DFT results

HfMoSe3Te (#156) was studied in rev-vdW-DF2, where its Voigt–Reuss–Hill shear modulus equals 21.89 GPa, its polycrystalline Young's modulus (Hill) equals 55.88 GPa, its C11 equals 128.9 GPa, its C12 equals 44.94 GPa, its C13 equals 11.05 GPa and its C33 equals 45.58 GPa. CaAl2Ge2O8 (#147) was studied in SevenNet-l3i5 (machine-learned potential), where its Voigt–Reuss–Hill shear modulus equals 37.91 GPa, its polycrystalline Young's modulus (Hill) equals 99.30 GPa, its C11 equals 161.8 GPa, its C12 equals 74.96 GPa, its C13 equals 45.21 GPa and its C33 equals 136.6 GPa.